Simulation summary

| Formula | Symmetry | Functional | Result |
|---|---|---|---|
| tetragonal SrCuNiAs2 | No. 119 | DFT (PBEsol) | unit-cell volume 176.4 Å³; number of formula units Z 2 |
| tetragonal SnSi2Ge3 | No. 119 | DFT (PBEsol) | unit-cell volume (12 atoms) 281.3 Å³ |